DFT results

With r2SCAN meta-GGA, we obtain for amorphous Ta$_{51}$Cu$_{27}$N$_{22}$ (remark: a learned potential made the glass; this method failed its lab check) a κ$_{total}$(100 K) of 1.55 W m-1 K-1, a κ$_{total}$(150 K) of 2.18 W m-1 K-1, a κ$_{total}$(200 K) of 2.78 W m-1 K-1, a κ$_{total}$(250 K) of 3.38 W m-1 K-1, a κ$_{total}$(400 K) of 5.20 W m-1 K-1 and a κ$_{total}$(500 K) of 6.44 W m-1 K-1. Calculations on orthorhombic Y$_{2}$Co$_{2}$Al (#71) with r2SCAN meta-GGA yield an yttrium site moment of -0.10 Bohr magnetons and a cobalt site moment of 1.49 Bohr magnetons. With r2SCAN + SOC, we obtain for holes in orthorhombic BaBiO$_{2}$Cl (#63) a peak relaxation-time-normalized power factor at 300 K of 10 ×10¹⁰ W/(m K² s), a peak relaxation-time-normalized power factor at 600 K of 18 ×10¹⁰ W/(m K² s) and a peak relaxation-time-normalized power factor at 900 K of 24 ×10¹⁰ W/(m K² s). Calculations on tetragonal CuHg$_{2}$GaSe$_{4}$ (#82) (under +1.5% shear between [110] and [001]) with SevenNet-0 (machine-learned potential) yield a lowest zone-center optical phonon frequency (negative if imaginary) of 29.24 1/cm.